Calculated properties

Crystal	Functional	Remark	Result
PbSe(110) (Fm-3m) on ScNiBi(110) (F-43m)	r2SCAN+rVV10	-	work of separation (WoS) 1.82 J/m2; minimum atom–atom distance between film and substrate 2.42 Å
BaF2(111) (Fm-3m) on BiGaO3(001) (Pcca)	r2SCAN+rVV10	-	work of separation (WoS) 0.670 J/m2; minimum atom–atom distance between film and substrate 1.88 Å; dipole potential step across the interface -0.823 eV
ZrSe3(001) (P2_1/m) on KBrO3(11-20) (R3m)	r2SCAN+rVV10	-	work of separation (WoS) 0.21 J/m2; minimum atom–atom distance between film and substrate 3.06 Å; dipole potential step across the interface -0.10 eV
GaN(10−10) (wurtzite type)–Pt(111) interface	r2SCAN+rVV10	this method failed its lab check	interfacial cleavage energy 2.39 J/m2; metal–substrate work of adhesion W_a (not exceeding 2σ_metal) 2.39 J/m2; wetting angle θ 82 deg
TiW(110) (Fd-3m) [bcc (110)] on NbRh3(110) (Pm-3m)	r2SCAN+rVV10	-	work of separation (WoS) 5.12 J/m2; minimum atom–atom distance between film and substrate 2.33 Å; work function difference (TiW minus NbRh3) 0.30 eV
MoS2(0001) (R3m) on Al2O3(0001) (R-3c)	r2SCAN+rVV10	-	work of separation (WoS) 0.47 J/m2; minimum atom–atom distance between film and substrate 2.73 Å; dipole potential step across the interface -0.57 eV
ZnS(100) (F-43m) on B6O(01-12) (R-3m)	r2SCAN+rVV10	-	work of separation (WoS) 2.53 J/m2; minimum atom–atom distance between film and substrate 1.91 Å; dipole potential step across the interface -1.06 eV
NbB2(10-11) (P6/mmm) on HfN(100) (Fm-3m)	r2SCAN+rVV10	-	work of separation (WoS) 2.34 J/m2; minimum atom–atom distance between film and substrate 2.38 Å; work function difference (NbB2 minus HfN) 2.24 eV
Si2CN4(100) (Aea2) on PbS(110) (Fm-3m)	r2SCAN+rVV10	-	work of separation (WoS) 0.860 J/m2; minimum atom–atom distance between film and substrate 2.18 Å; dipole potential step across the interface 1.27 eV
SnO(001) (P4/nmm) on Zr2N2S(0001) (P6_3/mmc)	r2SCAN+rVV10	-	work of separation (WoS) 0.29 J/m2; minimum atom–atom distance between film and substrate 3.24 Å; dipole potential step across the interface -0.30 eV
ThGe(100) (Fm-3m) on AgSbF6(100) (Ia-3)	r2SCAN+rVV10	this method failed a lab check: work of separation	work of separation (WoS) 1.19 J/m2
ScF3(100) (Pm-3m) on BiSe2(100) (C2/m)	r2SCAN+rVV10	-	work of separation (WoS) 0.52 J/m2; minimum atom–atom distance between film and substrate 2.31 Å; dipole potential step across the interface 1.39 eV
P-1 In4Sn3O12(001) on R-3m KNdS2(0001)	r2SCAN+rVV10	-	work of separation (WoS) 0.49 J/m2; minimum atom–atom distance between film and substrate 2.55 Å
F-43m ScNiBi(110) on Pnma Sb2S3(100)	r2SCAN+rVV10	-	work of separation (WoS) 1.25 J/m2; minimum atom–atom distance between film and substrate 2.16 Å; dipole potential step across the interface -0.77 eV
Cu3Ge(100) (Pmmn) on LaVO4(011) (P2_1/c)	r2SCAN+rVV10	this method failed a lab check: work of separation	work of separation (WoS) 0.45 J/m2
WSi2(110) (molybdenum disilicide type)–Ru(0001) interface	r2SCAN+rVV10	this method failed its lab check	interfacial cleavage energy 5.47 J/m2; metal–substrate work of adhesion W_a (not exceeding 2σ_metal) 5.47 J/m2; wetting angle θ 47 deg